Computed values

CaMgPtGa [#38] was studied in r2SCAN, where its wavelength (dip in reflectance) equals 520 nm and its reflectance (dip in reflectance) equals 47 %.
Within r2SCAN, BaZnGa<sub>2</sub>Sn [#44] is found to have a wavelength (dip in reflectance) of 610 nm and a reflectance (dip in reflectance) of 56 %.
Ba4O3 [R-3m] was studied in r²SCAN+rVV10, where its wavelength (dip in reflectance) equals 540 nm and its reflectance (dip in reflectance) equals 6 %.
ScPd<sub>2</sub>Al [#123] was studied in r2SCAN, where its wavelength (dip in reflectance) equals 390 nm and its reflectance (dip in reflectance) equals 33 %.
AuIn2 [Fm-3m] was studied in r2SCAN, where its wavelength (dip in reflectance) equals 690 nm and its reflectance (dip in reflectance) equals 55 %.
PdP4 [P21/c] was studied in r2SCAN, where its wavelength (dip in reflectance) equals 610 nm and its reflectance (dip in reflectance) equals 33 %.
Within r2SCAN, MgCu4Sb [F-43m] is found to have a wavelength (dip in reflectance) of 520 nm and a reflectance (dip in reflectance) of 57 %.
Within r²SCAN+rVV10, MgInTe<sub>2</sub> [#166] is found to have a wavelength (dip in reflectance) of 420 nm and a reflectance (dip in reflectance) of 23 %.